DFT results

## LaAg5Se4 (Immm)
r2SCAN results
R at λ = 450 nm: 32 %
R at λ = 550 nm: 29 %
R at λ = 633 nm: 28 %
R at λ = 650 nm: 28 %